Q: What does Stillinger-Weber (force field) give for Cd4SSe3 in R3m (+1% biaxial strain in the (0001) plane)?
A: The elastic strain energy is 1.972 meV per atom and the avg. in-plane stress (+ = tension) is 1.157 GPa.

Q: What does r²SCAN give for monoclinic AgAs2O6 in C2/m (remark: elastically unstable)?
A: The C44 is -3.1 GPa, the C55 is 64.0 GPa, the C66 is 70.7 GPa, the C15 is 36.1 GPa, the C25 is -7.4 GPa and the C35 is 26.5 GPa.

Task: estimate the r²SCAN result for orthorhombic Mn5MoTa6 in Cmmm.
Answer: absorptive part of the interband relative permittivity at 0.5 eV 17, absorptive part of the interband relative permittivity at 0.75 eV 14, absorptive part of the interband relative permittivity at 1 eV 13, absorptive part of the interband relative permittivity at 1.25 eV 18, absorptive part of the interband relative permittivity at 1.5 eV 28 and absorptive part of the interband relative permittivity at 2 eV 36

Task: estimate the r²SCAN result for monoclinic Pb2Se4SnZn in Pm.
Answer: length of lattice vector a 7.209 Å, b-axis lattice constant 3.998 Å, unit cell dimension c 9.099 Å, D_calc 6.038 g/cc, mean distance to the closest neighbouring atom 2.628 Å and lattice parameter β (conventional cell) 106.5 degrees

Task: estimate the r²SCAN result for cubic Cu3Si in Pm-3m.
Answer: free-carrier plasma energy without interband screening 8.23 eV, lowest plasmon energy ħω_pl 19.13 eV, LSPR quality factor −ε′/ε″ (λ = 633 nm) 1.6, percentage of solar radiation absorbed by an opaque slab 25 %, visible transmittance T_vis at a film thickness of 10 nm 38 % and average interband dielectric loss factor ε″ over the 800–2500 nm band 20

Q: What does r²SCAN give for orthorhombic GaO6Y3 in Cmc21 (remark: signs depend on the cell's orientation)?
A: The electronic EO coefficient r33^el is 0.43 pm/V, the electronic EO coefficient r23^el is -0.23 pm/V, the electronic EO coefficient r51^el is -0.28 pm/V, the electronic EO coefficient r13^el is -0.28 pm/V and the electronic EO coefficient r42^el is -0.22 pm/V.

Task: estimate the r²SCAN result for Ni6RuPt in P4/mmm.
Answer: d ln M/d ln V 1.12 and modulus of hydrostatic compression 219 GPa

Q: What does HSE06+D3(BJ) give for C22H12N2O2S in P-1 (at 1 GPa) (remark: doubtful: the cell isn't fully relaxed)?
A: The calculated E_gap is 1.51 eV.

Q: What does r²SCAN give for monoclinic Ca3Pd4Sn2 in C2/m?
A: The Ca 3d PDOS at EF (states/eV/Ca atom) is 0.23, the Pd 4d PDOS at EF (states/eV/Pd atom) is 0.21, the Sn 5s PDOS at EF (states/eV/Sn atom) is 0.038 and the Sn 5p PDOS at EF (states/eV/Sn atom) is 0.68.

Q: What does r²SCAN give for BaCu(CO3)F2 in Pbcm?
A: The rate of change of the band gap with pressure is -9.8 meV/GPa, the calculated dE_g/d ln V is 0.67 eV, the calculated derivative of the smallest direct gap with respect to ln V is 0.63 eV, the d ln M/d ln V is 0.02 and the modulus of hydrostatic compression is 68.8 GPa.

Task: estimate the r2SCAN+rVV10 result for monoclinic Br3HK in P21/c.
Answer: formation energy per atom -0.86 eV atom⁻¹

Task: estimate the HSE result for Chevrel-phase BaMo6S8.
Answer: electron band mass 0.88 mₑ

Q: What does r2SCAN+rVV10 give for a-Sn14.5Al11.5Ga11.1O62.9 (remark: a learned potential made the glass)?
A: The material density is 5.352 g/cc, the tensile modulus is 136.383 GPa, the avg. CN of cations is 5.152, the mean bond distance is 1.952 Å and the energy of formation ΔEf is -2.232 eV atom⁻¹.

Task: estimate the r2SCAN with HSE06 band edges result for erbium on the indium site in thortveitite-type In2O7Si2 (optimal growth conditions for forming the defect).
Answer: formation energy with the Fermi level at midgap 0.09 eV

Q: What does r²SCAN give for the (100) surface plane of cubic CoNbRuZn in F-43m (terminated by half a layer of CoRu over NbZn)?
A: The work function Φ is 4.00 eV.

Task: estimate the r2SCAN+rVV10 result for rhombohedral Bi3PaSe8Tl3 in R-3m.
Answer: ab-plane hole mass 17 mₑ and hole effective mass along the c axis 26 mₑ

Q: What does LDA give for rhombohedral BBrCd2ClO3Tl in R3?
A: The calculated E_gap is 2.59 eV.

Task: estimate the r²SCAN result for the (001) surface of YCuSe2 in C2/m (ending in Se over Y).
Answer: half the trace of the surface stress tensor (tensile positive) 0.4 N/m

Task: estimate the r²SCAN result for trigonal NiPt2Sc3 in P-3m1.
Answer: total DOS at the Fermi energy calculated with SOC 0.60 per eV per atom and binding energy per atom relative to free atoms (SOC included) 5.51 eV atom⁻¹

Q: What does SevenNet-0 (machine-learned potential) give for orthorhombic O3PbSn in Cmcm?
A: The lowest ω_opt(Γ) (< 0 if imaginary) is 45.78 cm⁻¹.

Q: What does GGA-PBEsol give for monoclinic ordered In0.25Al0.25Ga0.5P0.75As0.25 in Pm?
A: The atomic volume is 22.1 Å³ per atom.

Q: What does DD-RSH-CAM give for a tantalum-on-scandium antisite defect in wolframite-type O4ScTa in P2/c?
A: The E(-1/-2) - E_VBM is 6.54 eV and the E_CBM - E(-1/-2) is 0.54 eV.

Q: What does r²SCAN give for orthorhombic Ca2Pd4Sb3 in Cmce?
A: The calcium electric field gradient (Vzz) is 1.31 ×10²¹ V/m², the EFG asymmetry parameter η at the Ca site is 0.64, the Ca quadrupolar coupling magnitude is 1.29 MHz and the maximum calcium nuclear quadrupole resonance (NQR) frequency is 0.264 MHz.

Q: What does PBEsol0 give for tetragonal H2Sr2Te in I4/mmm?
A: The calculated E_gap is 2.97 eV.

Q: What does r2SCAN+rVV10 give for monoclinic ordered TlBr0.75Cl0.25 in P2/c?
A: The formation energy relative to the convex hull is 37 meV per atom, the cohesive energy Ec is 2.88 eV atom⁻¹, the D_calc is 6.48 g/cc and the formation energy with SOC is -0.897 eV atom⁻¹.

Task: estimate the r²SCAN result for orthorhombic ordered Cd0.5Zn0.5Se in Pmn21 (remark: signs depend on the cell's orientation).
Answer: second-order NLO tensor element d33 -27.2 pm/V, second-order NLO tensor element d32 11.3 pm/V and second-order NLO tensor element d31 11.1 pm/V

Task: estimate the r²SCAN result for the (150) surface of TaNiB2 in Cmcm.
Answer: work function Φ 4.58 eV

Q: What does DD-RSH-CAM give for the oxygen vacancy in orthorhombic BiO4Ta in Pnna (site multiplicity 8, Wyckoff letter e, coordinates 0.14 0.7 0.01) (remark: further charges may be stable)?
A: The E(+2/-2) - E_VBM is 4.04 eV and the E_CBM - E(+2/-2) is 1.18 eV.

Task: estimate the r²SCAN result for CaFeIn in P-62m.
Answer: atomic volume 23.0 Å³ per atom

Q: What does r²SCAN give for hexagonal Al3Ca3Ga2 in P63/mmc?
A: The bulk modulus K is 53 GPa.

Task: estimate the r²SCAN result for orthorhombic GeNiZr in Pnma (remark: without LO-TO splitting).
Answer: maximum zone-center phonon frequency (no LO-TO splitting) 280 cm⁻¹

Task: estimate the HSE result for monoclinic CaDyN2NbO4Ti in P21 (remark: 4f levels left out).
Answer: calculated E_gap 2.91 eV